Calculated properties

Ge6 Nb1 Ta2 (C222)
functional: DFT-PBEsol
computed bandgap: 0.00 eV

Mn1 N2 Se2 (P-3m1)
functional: r2SCAN+rVV10
unit cell dimension a: 3.531 angstrom
unit-cell edge length c: 9.908 angstrom
mass density: 3.738 g/cm^3
mean nearest-neighbor separation: 1.929 angstrom
shortest bond length from N to its first coordination sphere: 1.108 angstrom
longest N bond length in the first coordination shell: 1.108 angstrom

TcC4H6S4 (C2/m)
functional: r2SCAN+rVV10
electron DOS mass mde: 6.9 m₀
electron effective density of states (Nc) at 300 K: 4.5e+20 cm⁻³
energy separation to the next conduction band: 0.34 eV
effective hole mass: 5.9 m₀
density of states effective mass of holes: 8.1 m₀
effective density of states for holes at T = 300 K: 5.8e+20 cm⁻³

Ag1 Br4 Mn1 Tl1 (P2_1/m)
functional: r2SCAN+U+rVV10
ΔE to next VB (same spin): 0.15 eV